First-principles data

Calculations on calcium sulphate (CaSO<sub>4</sub>) in P6<sub>2</sub>22 with r²SCAN yield an electron effective mass m<sub>n</sub>* (density of states) of 0.65 m₀, an effective density of states at the conduction band edge at 300 K of 1.3e+19 cm^-3, a gap to the next-higher conduction band of 1.34 eV, a hole eff. mass of 4.7 m₀, a density-of-states mass m<sub>d</sub>* for holes of 4.2 m₀ and a N<sub>V</sub> (300 K) of 2.1e+20 cm^-3.
Calculations on Bi1 Nb1 Ni1 O5 in P-1 with r2SCAN+U yield an electron effective mass m<sub>n</sub>* (density of states) of 3.7 m₀, an effective density of states at the conduction band edge at 300 K of 1.7e+20 cm^-3, an energy difference from the first conduction band to the next with the same spin of 0.03 eV, a hole eff. mass of 3.0 m₀, a density-of-states mass m<sub>d</sub>* for holes of 4.3 m₀ and a N<sub>V</sub> (300 K) of 2.2e+20 cm^-3.
Calculations on Cl6 Li2 Pb1 V1 in R3 with r2SCAN+U yield an electron effective mass m<sub>n</sub>* (density of states) of 3.9 m₀, an effective density of states at the conduction band edge at 300 K of 1.9e+20 cm^-3, an energy difference from the first conduction band to the next with the same spin of 0.08 eV, a hole eff. mass of 34 m₀, a density-of-states mass m<sub>d</sub>* for holes of 22 m₀ and a N<sub>V</sub> (300 K) of 2.5e+21 cm^-3.
With r2SCAN+rVV10, we obtain for C<sub>20</sub>H<sub>18</sub>O<sub>2</sub> in P-1 an electron effective mass m<sub>n</sub>* (density of states) of 15 m₀, an effective density of states at the conduction band edge at 300 K of 1.5e+21 cm^-3, a gap to the next-higher conduction band of 0.08 eV, a hole eff. mass of 9.6 m₀, a density-of-states mass m<sub>d</sub>* for holes of 9.1 m₀ and a N<sub>V</sub> (300 K) of 6.9e+20 cm^-3.